At the r2SCAN meta-GGA level, Co2RhSc3Ge3 (space group Amm2) shows a cell volume V of 279.7 Å³, a number of formula units Z of 2 and a volume per atom of 15.54 Å³. At the SevenNet-l3i5 (machine-learned potential) level, InAlO3 (space group I4/mcm) shows a volume of the conventional unit cell (20 atoms) of 202.8 Å³ and a volume per atom of 10.14 Å³. According to r2SCAN meta-GGA, Al9Mg2Sr (space group R-3m) has a unit cell volume (hexagonal axes) of 702.0 Å³ and a number of atoms in the cell of 36. According to r2SCAN meta-GGA, RhCoEu2N2 (space group Pmmm) has a volume of the conventional unit cell of 98.76 Å³ and a number of formula units Z of 1. According to DFT-LDA, CdP2 (space group I4_122) has a volume of the conventional unit cell of 253.5 Å³ and a number of formula units Z of 4. According to GGA-PBE, Ta3NbC4 (space group Cmmm) has a cell volume of 179.8 Å³ and a number of atoms in the cell of 16. According to r²SCAN+rVV10, SnCa2S4 (space group Fddd) has a unit cell volume (Z = 8) of 1479 Å³ and a volume per atom of 26.41 Å³. According to r2SCAN meta-GGA, ClF5 (space group Pnma) has a unit cell volume (24 atoms) of 370.3 Å³. At the r2SCAN meta-GGA level, zinc-blende ZnS (space group F-43m) shows a volume of the unit cell (8 atoms) of 156.8 Å³. At the r2SCAN meta-GGA level, Mn2NBr (space group R-3m) (remark: not the ground state; doubtful) shows a volume of the conventional unit cell (hexagonal axes) of 190.6 Å³, a number of atoms in the cell of 12 and a volume per atom of 15.89 Å³. At the r²SCAN0 level, Al3NaCs2F12 (space group P4_332) shows a volume of the unit cell (Z = 4) of 1018 Å³. At the r2SCAN meta-GGA level, RhRbS2 (space group R-3m) shows a unit cell volume (hexagonal axes) of 253.0 Å³, a number of atoms in the cell of 12 and a volume per atom of 21.08 Å³. According to GGA-PBEsol, 2H-Si has a unit cell volume (4 atoms) of 80.14 Å³. At the r2SCAN meta-GGA level, Zn4OTe2S (space group P-42m) shows a unit-cell volume (Z = 1) of 170.4 Å³. At the rVV10 level, ZnSnTe2 (space group P-6m2) shows a unit cell volume (Z = 2) of 299.5 Å³ and a volume per atom of 37.44 Å³. At the r²SCAN+rVV10 level, CdSrS2O8 (space group P-3m1) shows a conventional cell volume (Z = 1) of 171.2 Å³. According to r²SCAN+rVV10, KGeVSe3 (space group P21/m) has a cell volume (12 atoms) of 299.5 Å³ and a volume per atom of 24.96 Å³. According to PET-OMat-S (machine-learned potential), Ta8Nb (space group I4/mmm) has a conventional cell volume (Z = 2) of 328.6 Å³. At the GGA-PBE level, ZnMg2N2 (space group I4/mmm) shows a volume of the unit cell of 122.1 Å³ and a number of atoms in the cell of 10. According to r2SCAN meta-GGA, GeSiN2 (space group Pna21) has a conventional cell volume of 218.7 Å³ and a number of atoms in the cell of 16. According to r2SCAN meta-GGA, AlGa3N3Sb (space group Pm) has a unit-cell volume of 126.0 Å³ and a number of atoms in the cell of 8. At the GGA-PBEsol level, Ag3Ir4 (space group Fmmm) shows a volume of the conventional unit cell of 425.1 Å³ and a number of formula units Z of 4. According to r2SCAN meta-GGA, CsKCd3O4 (space group Cm) has a volume of the conventional unit cell (Z = 2) of 341.3 Å³ and a volume per atom of 18.96 Å³. At the HSE06+D3 level, TiRb2Br4F2 (space group I4/mmm) shows a cell volume V (Z = 2) of 501.3 Å³. At the SOGGA level, InTi3 (space group I4/mmm) shows a volume of the conventional unit cell (8 atoms) of 138.7 Å³. At the r2SCAN meta-GGA level, La3AsS3 (space group P2_13) shows a volume of the conventional unit cell of 698.3 Å³ and a number of atoms in the cell of 28. According to DFT-LDA, Al4Sb3Se (space group Pmm2) has a volume of the conventional unit cell of 175.5 Å³ and a number of atoms in the cell of 8. At the rVV10 level, C7H8O2Te (space group P-1) shows a unit cell volume of 380.7 Å³ and a number of atoms in the cell of 36. At the HSE06 hybrid DFT level, GaInSe3 (space group Cc) shows a cell volume V of 556.2 Å³ and a number of formula units Z of 4. According to r²SCAN+rVV10, Al6Ga2Co (space group P-62m) has a unit cell volume (Z = 1) of 139.2 Å³. At the r²SCAN+D4 level, V2O5 (space group I4/m) shows a unit-cell volume (56 atoms) of 776.2 Å³. According to HSE06 hybrid DFT, KYTe2O6 (space group Pnma) has a conventional cell volume of 728.4 Å³ and a number of atoms in the cell of 40.